Simulation summary

[PET-MAD-S 1.6+D3(BJ) (machine-learned potential)] AlB3N4 in Imm2: volume of the conventional unit cell (Z = 2) = 173.1 Å³
[r2SCAN meta-GGA] Ba₂NiO₅Pd in P1̄, triclinic: cell volume (Z = 2) = 288.7 Å³
[rev-vdW-DF2] As₇BiF₄₈N₈S₁₆ in C2/m, monoclinic: volume of the unit cell = 2581 Å³, number of formula units Z = 2, volume per atom = 16.13 Å³
[r2SCAN meta-GGA] Mn2RhSe4 in C2/m: unit cell volume = 272.0 Å³, number of atoms in the cell = 14
[SevenNet-0+D3(BJ) (machine-learned potential)] AsGaSiTe in P3m1, trigonal (remark: doubtful: it relaxed to a cell whose proportions differ from the given one's by over 8%): unit cell volume (4 atoms) = 102.0 Å³
[DFT-LDA] Hf₃S₃Se₂Te in P3m1, trigonal: volume of the unit cell (Z = 1) = 203.2 Å³, volume per atom = 22.58 Å³
[DFT (PBEsol)] Al₂O₆SrZr in R32, rhombohedral: conventional cell volume (hexagonal axes, 30 atoms) = 303.7 Å³
[MACE-MPA-0 (machine-learned potential)] BiSbSr₄ in Cmmm, orthorhombic: cell volume (24 atoms) = 927.5 Å³, volume per atom = 38.64 Å³
[SevenNet-l3i5 (machine-learned potential)] AlCu₄Ga₃Zn₂ in Pmm2, orthorhombic: volume of the unit cell = 149.6 Å³, number of formula units Z = 1
[r2SCAN meta-GGA] N₆Ra₅Si₂ in P2₁2₁2₁, orthorhombic: unit cell volume (52 atoms) = 1064 Å³
[DFT (PBE)] cubic antiperovskite ClNa₃O: conventional cell volume = 93.30 Å³, number of atoms in the cell = 5
[rSCAN] Ga₂Y in P6/mmm, hexagonal: unit cell volume = 62.27 Å³, number of atoms in the cell = 3
[HISS] AlGeMn in I4mm, tetragonal: cell volume (6 atoms) = 74.15 Å³, volume per atom = 12.36 Å³
[HSE06 hybrid DFT] Ca₂O₄Ti in I4/mmm, tetragonal: unit cell volume = 172.5 Å³, number of atoms in the cell = 14
[DFT (PBE)] WSO6 in P4/mmm: cell volume = 99.41 Å³, number of atoms in the cell = 8
[r2SCAN meta-GGA] GaTi4Ge3Te4 in P-42m: conventional cell volume (12 atoms) = 234.2 Å³, volume per atom = 19.52 Å³